Gd3CuO6 (P-1), temperature: 300
functional: Boltzmann equation in r2SCAN+U
remark: without scattering by spins
directionally averaged κL at room temperature (BTE, r2SCAN+U): 3.62 W/(m·K)
r2SCAN+U phonon thermal conductivity at room temperature in the direction of poorest heat conduction: 3.02 W/(m·K)
ratio of the largest to the smallest principal lattice thermal conductivity at room temperature in r2SCAN with a Hubbard U correction: 1.33

hollandite TiO2 (I4/m), temperature: 300
functional: Boltzmann equation in r2SCAN+U
directionally averaged κL at room temperature (BTE, r2SCAN+U): 6.05 W/(m·K)
r2SCAN+U phonon thermal conductivity at room temperature in the direction of poorest heat conduction: 4.49 W/(m·K)
ratio of the largest to the smallest principal lattice thermal conductivity at room temperature in r2SCAN with a Hubbard U correction: 2
mean relative phonon linewidth at room temperature (r2SCAN+U): 4.5 %
relative contribution of phonon coherences to the lattice thermal conductivity at room temperature (BTE, r2SCAN+U): 9.91 %
measured: TiO2 (phase not stated): thermal conductivity = 6.7 W/(m K) (300 K)